First-principles data

compound & space group & functional & energy above hull [meV/atom] & states at Fermi level [per eV per atom] & unenhanced Sommerfeld coefficient [mJ/(mol K²)] & density [g/cm³] \\
\hline
Fe2RhO6 & P42/mnm, #136 & r²SCAN+U & 108 & 0.19 & 4.14 & 5.64 \\